## RbMgSbCl6 [P312]
PET-OMat-S (machine-learned potential) results
unit cell volume (Z = 1): 295.5 Å³

## Ge3Si3N8 [P-6]
GGA-PBEsol results
cell volume: 159.2 Å³
number of formula units Z: 1

## La2Sn3Bi5 [Cmmm]
r²SCAN results
volume of the unit cell (Z = 2): 613.8 Å³

## indium monoselenide (InSe) [P4_2/m]
r2SCAN+rVV10 results
volume of the conventional unit cell: 856.1 Å³
number of formula units Z: 12

## lithium phosphate (Li3PO4) [Pnma]
r²SCAN results
unit cell volume (32 atoms): 312.0 Å³

## MgHgZn3S5 [Imm2]
HSE results
unit cell volume: 432.0 Å³
number of formula units Z: 2

## In3Al3As4Sb2 [Cm]
HISS+SOC results
cell volume (24 atoms): 652.5 Å³

## potassium tetraiodozincate (K2ZnI4) [P2_1/m]
r2SCAN+rVV10 results
unit cell volume (14 atoms): 558.3 Å³

## In4AlGaSb6 [Pm]
MACE-MPA-0 (machine-learned potential) results
volume of the unit cell: 406.8 Å³
number of atoms in the cell: 12

## Os2Ir3 [R-3m]
r²SCAN results
unit cell volume (hexagonal axes, 15 atoms): 212.1 Å³

## TiBeC [P-6m2]
r²SCAN results
unit cell volume: 25.86 Å³
number of formula units Z: 1

## 1T-titanium ditelluride [P-3m1]
r2SCAN+rVV10 results
unit cell volume: 81.85 Å³
number of formula units Z: 1
volume per atom: 27.28 Å³